Calculated properties

At the r2SCAN level, Tl4As2O7 [P-3m1] shows a mean Bader atomic volume of thallium of 27.6 Å3, a mean Bader atomic volume of arsenic of 8.1 Å3 and a mean Bader atomic volume of oxygen of 15.5 Å3.
According to r2SCAN, Ni6GaSn [P-6m2] has a mean Bader atomic volume of nickel of 11.4 Å3, a mean Bader atomic volume of gallium of 11.8 Å3 and a mean Bader atomic volume of tin of 14.5 Å3.
At the r2SCAN+rVV10 level, Ba2LaAlTe5 [Cmc2_1] shows a mean Bader atomic volume of barium of 28.7 Å3, a mean Bader atomic volume of lanthanum of 23.5 Å3, a mean Bader atomic volume of aluminum of 9.2 Å3 and a mean Bader atomic volume of tellurium of 48.2 Å3.
At the r2SCAN+rVV10 level, C6H8KN5O2 [C2/c] shows a mean Bader atomic volume of potassium of 20.0 Å3, a mean Bader atomic volume of carbon of 9.9 Å3, a mean Bader atomic volume of oxygen of 20.8 Å3, a mean Bader atomic volume of nitrogen of 14.5 Å3 and a mean Bader atomic volume of hydrogen of 4.5 Å3.
According to r2SCAN+rVV10, Cs2Co2PtSe4 [Fmmm] has a mean Bader atomic volume of cesium of 35.4 Å3, a mean Bader atomic volume of cobalt of 14.6 Å3, a mean Bader atomic volume of platinum of 23.6 Å3 and a mean Bader atomic volume of selenium of 29.4 Å3.
At the r2SCAN+rVV10 level, C7H8ClNO6 [P-1] shows a mean Bader atomic volume of carbon of 9.6 Å3, a mean Bader atomic volume of hydrogen of 4.0 Å3, a mean Bader atomic volume of oxygen of 16.2 Å3, a mean Bader atomic volume of nitrogen of 11.9 Å3 and a mean Bader atomic volume of chlorine of 5.3 Å3.
According to r2SCAN+rVV10, SrPtSb [I4_1md] has a mean Bader atomic volume of strontium of 19.1 Å3, a mean Bader atomic volume of platinum of 30.4 Å3 and a mean Bader atomic volume of antimony of 29.6 Å3.
At the r2SCAN level, Be2Sn2AsP3 [C2] shows a mean Bader atomic volume of beryllium of 2.5 Å3, a mean Bader atomic volume of tin of 21.8 Å3, a mean Bader atomic volume of arsenic of 29.7 Å3 and a mean Bader atomic volume of phosphorus of 28.4 Å3.
According to r2SCAN, Sc6Al2ON [Fm-3m] has a mean Bader atomic volume of scandium of 12.2 Å3, a mean Bader atomic volume of aluminum of 34.8 Å3, a mean Bader atomic volume of oxygen of 12.2 Å3 and a mean Bader atomic volume of nitrogen of 14.1 Å3.
According to r2SCAN, Nb6ZnSn [Cmmm] has a mean Bader atomic volume of niobium of 17.3 Å3, a mean Bader atomic volume of zinc of 16.3 Å3 and a mean Bader atomic volume of tin of 22.4 Å3.
According to r2SCAN, CaNi3 [R-3m] has a mean Bader atomic volume of calcium of 12.4 Å3 and a mean Bader atomic volume of nickel of 14.8 Å3.
According to r2SCAN+rVV10, C12H26O2 [P2_1/c] has a mean Bader atomic volume of carbon of 7.9 Å3, a mean Bader atomic volume of hydrogen of 6.0 Å3 and a mean Bader atomic volume of oxygen of 16.4 Å3.
At the r2SCAN level, Zr4RhSi [I422] shows a mean Bader atomic volume of zirconium of 18.2 Å3, a mean Bader atomic volume of rhodium of 22.6 Å3 and a mean Bader atomic volume of silicon of 21.4 Å3.
According to r2SCAN, Nb2W [I4/mmm] has a mean Bader atomic volume of niobium of 15.9 Å3 and a mean Bader atomic volume of tungsten of 19.8 Å3.
At the r2SCAN+rVV10 level, C5H4N2O5Pb [P21/c] shows a mean Bader atomic volume of lead of 22.3 Å3, a mean Bader atomic volume of carbon of 6.2 Å3, a mean Bader atomic volume of oxygen of 15.6 Å3, a mean Bader atomic volume of nitrogen of 13.4 Å3 and a mean Bader atomic volume of hydrogen of 2.9 Å3.
According to r2SCAN, AgAl4 [Immm] has a mean Bader atomic volume of silver of 20.6 Å3 and a mean Bader atomic volume of aluminum of 15.2 Å3.